Y4Ni3Pt [Pm], (101) surface, ending in Y over Y, Ni and Pt; r2SCAN; E_vac − EF 2.64 eV
Au3Ag [P-6m2], (11-20) surface, 4.3 Å film; r2SCAN (remark: doubtful); E_vac − EF 5.09 eV